r2SCAN gives monoclinic In1 Pt4 Sn1 (space group Cm, monoclinic) a formation energy of -0.43 eV/atom.

r2SCAN gives monoclinic O6 Sn1 Sr2 Ti1 (space group C2/m, monoclinic) a formation energy of -2.96 eV/atom.

r2SCAN gives rhombohedral Ag3 S8 Ti1 Y3 (space group R-3m, rhombohedral) a formation energy of -1.49 eV/atom.

r2SCAN+rVV10 gives cubic Be1 Cd3 Se4 (space group P-43m, cubic) a formation energy of -0.74 eV/atom.